Calculated properties

## Ag<sub>7</sub>CuP<sub>8</sub>N<sub>16</sub> in P-4, No. 81
r2SCANh results
theoretical band gap with spin-orbit coupling: 2.76 eV
density: 6.19 g/cm³
energy above competing phases: 105 meV/atom